Formula & Space group & Theory & Remark & Result \\
\hline
Ce2NiPuS5 & Cmc21 & r2SCAN & - & net moment 6.00 μB/formula unit \\
Li3Ni2O2F3 & I4/mmm, no. 139 & PBE+U & - & magnetic moment per formula unit 0.00 μB \\
La2TiFeO6 & Amm2, no. 38 & PBE & another spin order may be lower & total spin moment per formula unit 4.0 μB \\
Si3O3N2 & Cc, no. 9 & r2SCAN & - & magnetic moment 0.00 μB/formula unit \\
MgPuO2(OH)4·2H2O & C2/m & r2SCAN+rVV10 & the magnetic order is undecided & total spin moment 2.00 μB per formula unit \\
Ga4SnSb2Se & I-4, no. 82 & r2SCAN & - & net magnetic moment 0.00 μB/formula unit \\
RbCu2UBr8 & P-1 & r2SCAN+U & - & total magnetic moment 1.00 μB per formula unit \\
InNb6Te3Se5 & P-6, no. 174 & r2SCAN & - & total spin moment 0.00 μB/formula unit \\
Ti24Ge5N21 & P-3m1, no. 164 & PBEsol & - & magnetic moment 0.00 μB per formula unit \\
Fe2RhO4 & Fd-3m, no. 227 & PBE+U & another spin order may be lower & net magnetic moment 7.0 μB/formula unit \\
2H-VS2 & P63/mmc, no. 194 & HSE06 & other calculations of this phase find no net moment & magnetic moment per formula unit 1.00 μB \\
VSnPtS6 & Cm, no. 8 & N12-SX & another spin order may be lower & total magnetic moment 1.00 μB/formula unit \\
Heusler Co2FeSi & - & r2SCAN & - & total spin moment per formula unit 5.98 μB \\
RbCuCl3 & Pnma & r2SCAN & the magnetic order is undecided & magnetic moment per formula unit 1.0 μB \\
Ba2Ir3O10 & C2/m, no. 12 & r2SCAN & - & net magnetic moment 0.00 μB per formula unit \\
MgSn3Te4 & Pm-3m & r2SCAN & - & total magnetic moment per formula unit 0.00 μB \\
Lu2(CN2)3 & P6322, no. 182 & r2SCAN & - & net moment per formula unit 0.00 μB \\
K2VO2(AsO4) & P1, no. 1 & r2SCAN+rVV10 & - & net moment per formula unit 0.00 μB \\
Co2Ni & Pnma & SOGGA & - & magnetic moment 3.90 μB per formula unit \\
SrLaV2O6 & I-4, no. 82 & r2SCAN+U+rVV10 & - & net moment 0.00 μB/formula unit \\
HgMnWO6 & P312, no. 149 & r2SCAN+U & - & magnetic moment 3.00 μB per formula unit \\
PdBi & P63/mmc & r2SCAN+rVV10 & - & magnetic moment 0.00 μB/formula unit \\
cubic Rb2TeI6 & - & r2SCAN+rVV10 & - & total magnetization per formula unit 0.00 μ_B \\
GdCu2Si2 & I4/mmm, no. 139 & TM & other calculations of this phase find no net moment & magnetic moment 7.02 μB per formula unit \\